r2SCAN+U+rVV10 predicts that TlMgFe₂Cl₈ [P1̄, triclinic] has a Fe-site μ_spin magnitude (incl. SOC) of 3.70 Bohr magnetons and a total spin moment (SOC included) of 9.00 μB per formula unit.
r2SCAN gives a CaAu₃Sn₂(1 0 1) slab [C2/m, monoclinic] a specific surface energy of 0.64 J m-2.
r2SCAN predicts that the (10-10) surface of Ti5Ga3 [P63/mcm] (ending in Ga over Ti) has a specific surface energy of 2.07 J m-2.
r2SCAN gives K₂B₄O₅(OH)₄·H₂O [P1̄, triclinic] a m_e* (22° from [11̄0]) of 0.56 m_0, an effective mass m_n* for electrons 23° away from the a axis of 0.62 m_0 and an electron effective mass at 19° from the normal to the ab plane of 0.69 m_0.
r2SCAN predicts that Pr₅Ni₆In₁₁ [Cmmm, orthorhombic] (remark: metallic, and in good metals electrons carry most of the heat) has a ratio of bulk modulus to shear modulus of 1.92, a longitudinal sound velocity of 4.16 km/s, a transverse sound velocity of 2.31 km/s, a Debye sound velocity v_D of 2.57 km/s, a characteristic Debye temperature Θ of 275 K and a minimum lattice thermal conductivity of 0.63 W/(m·K).
r2SCAN gives Co₁₄Ni [P4₂/mnm, tetragonal] a bulk modulus of 215 GPa.
r2SCAN gives Y₃Au₂In₄ [C2/m, monoclinic] a ρλ figure of merit along the worst transport axis of 36.4 ×10⁻¹⁶ Ω m².
HISS predicts that B2 NiMn (under uniaxial strain of +3% in the [111] direction) has a minimum optical phonon frequency ω_min at the Γ point (imaginary modes negative) of 230.1 1/cm.